Q: What does r²SCAN give for a neutral B vacancy in SrB6 in Pm-3m (B-rich)?
A: The E_f (unrelaxed) is 5.49 eV and the variation of the total magnetic moment is 0.0 μB.

Q: What does PBE0-1/3+SOC give for Li3Lu2ScPt3Sn3 in Imm2, No. 44?
A: The calculated E_g (direct) is 2.106 eV.

Task: estimate the r²SCAN+rVV10 with HSE06 band edges result for monoclinic ZrO2(11-1)/CsPbF3(100).
Answer: valence band step from CsPbF3 to ZrO2 -1.68 eV

Q: What does PBE0 give for GaCl3 (gallium chloride) in C2/m, No. 12?
A: The calculated direct band gap is 6.60 eV.

Q: What does r²SCAN+rVV10 give for CaLa3Y3Se8 in R-3m?
A: The reflectance at 450 nm is 12 %, the reflectance at 550 nm is 10 %, the reflectance at 633 nm is 11 % and the reflectance at 650 nm is 11 %.

Task: estimate the r²SCAN+rVV10 result for C12H12Br2CuN2 in C2/c, No. 15.
Answer: volume 10.4 Å³/atom

Q: What does r²SCAN with HSE06 band edges give for the MoOs/a-HfO2 interface (remark: a learned potential made the glass; doubtful)?
A: The Φ_Bp is 3.84 eV.

Task: estimate the r²SCAN+rVV10 result for SiAsSe in Pnna, No. 52 (at 600 K).
Answer: median MFP of heat-carrying phonons 32 nm, median phonon group velocity (heat-carrying modes) 2.1 km/s and median relaxation time τ of the heat carriers 14 ps

Q: What does rev-vdW-DF2 give for SbNSe in P21/c (+1% biaxial strain in the (001) plane)?
A: The hole conductivity effective mass (directional harmonic mean) is 0.293 m₀, the ΔE vs. the undeformed cell is 0.007 meV per atom and the average in-plane stress (tensile positive) is 0.099 GPa.

Q: What does HSE06 give for ordered Na0.5Li1.5BeS2 in Cm, No. 8 (at 8 GPa)?
A: The a is 11.29 angstrom, the b-axis length is 5.055 angstrom, the c lattice constant is 5.490 angstrom, the theoretical density is 2.304 g/cm3, the mean nearest-neighbor separation is 2.209 angstrom and the shortest bond length from S to its first coordination sphere is 2.050 angstrom.

Q: What does r²SCAN give for a Mn substitutional on Cu (MnCu) (next to 3 Cu and 9 Pt) in Pt2Cu in P3m1, No. 156 (1 in 12)?
A: The a is 5.453 angstrom, the c lattice constant is 6.663 angstrom, the mean dopant-site bond length (CN = 12) is 2.743 angstrom and the change in cell volume per atom is 0.516 %.

Task: estimate the r²SCAN result for TiNbPt2 in P4/mmm, No. 123.
Answer: interband contribution to ε_2 at 3 eV 17 and interband contribution to ε_2 at 5 eV 13

Task: estimate the r²SCAN+U+rVV10 result for Li4MnI6F in F-43m, No. 216.
Answer: net spin moment 0.33 Bohr magnetons per atom

Task: estimate the r²SCAN result for an O substitutional on N (ON) (site 1 of 4) in ordered Hf0.125Zr0.875N in P-6m2, No. 187 (4.17% O).
Answer: mean density of states in a window of roughly ±0.4 eV centred on E_F 0.266 states/eV per atom

Task: estimate the r²SCAN result for Ca3InAs2N in Immm, No. 71.
Answer: elastic constant C44 28.7 GPa, elastic constant C55 33.5 GPa and elastic constant C66 50.8 GPa

Q: What does r²SCAN+rVV10 with HSE06 band edges give for a F substitutional on Te (FTe) in ordered Mg0.5Zn0.5Te in P-4m2, No. 115 (in the growth that favours it most)?
A: The formation energy at the VBM for charge state +1 is 0.29 eV, the formation energy at the VBM for charge state -1 is 3.78 eV, the formation energy at the VBM for charge state -2 is 6.75 eV and the formation energy at the VBM for charge state -3 is 9.74 eV.